Computed values

Calculations on trigonal Pd-Au-Sn compound Pd2AuSn2 (#164) with WC yield a cell volume V of 98.68 Å³ and a number of formula units Z of 1.
Calculations on tetragonal hafnium palladium copper silicide HfPdCuSi2 (#119) with DFT (r2SCAN) yield a cell volume V of 147.9 Å³, a number of formula units Z of 2 and a volume per atom of 14.79 Å³.